Computed values

crystal; space group; functional; remark; result
triclinic Ge1 O8 Si2 Sn1; P1; DFT-PBE; -; "unit cell volume 220.6 Å³; number of formula units Z 1"
monoclinic hafnium titanium silicide Hf2Ti3Si4; P2_1/c; DFT-r2SCAN; -; "cell volume V 286.2 Å³; number of atoms in the cell 18; volume per atom 15.90 Å³"
orthorhombic cesium potassium arsenide CsKAs3; Fmmm; DFT-r2SCAN; -; "unit cell volume 1456 Å³; number of atoms in the cell 40"
Mg2HgZn3Se6; P3m1; DFT-r2SCAN; -; "unit cell volume 299.8 Å³; number of atoms in the cell 12"
orthorhombic yttrium telluride YTe3; Cmcm; revPBE; it relaxed far from the starting structure; unit cell volume (16 atoms) 613.9 Å³
LuCu4Au; F-43m; DFT-r2SCAN; -; "unit cell volume 342.9 Å³; number of atoms in the cell 24"
cubic Al3In intermetallic; Pm-3m; DFT-PBEsol; -; conventional cell volume (4 atoms) 74.09 Å³
rhombohedral sodium bismuth zirconium oxide NaBiZr2O6; R3; SevenNet-0 (machine-learned potential); -; unit-cell volume (hexagonal axes, 30 atoms) 424.5 Å³
cubic Mg3Ru2 intermetallic; P4_132; PET-OMAD-S (machine-learned potential); -; unit cell volume (Z = 4) 325.9 Å³
tetragonal As1 Ga4 Sb3; I-42m; SevenNet-0 (machine-learned potential); -; "cell volume V 453.8 Å³; number of formula units Z 2"
rhombohedral yttrium indium uranium selenide Y3In3USe8; R-3m; r2SCAN+rVV10; -; "cell volume V (hexagonal axes) 1344 Å³; number of atoms in the cell 45"
tetragonal yttrium nickel palladium silicide YNiPdSi2; I-4m2; DFT-r2SCAN; -; "unit cell volume 159.3 Å³; number of atoms in the cell 10"